Simulation summary

crystal; space group; functional; unit-cell volume (Z = 2) [Å³]; volume per atom [Å³]
InB7N8; Cmm2; PBE+D3(BJ); 314.6; 9.832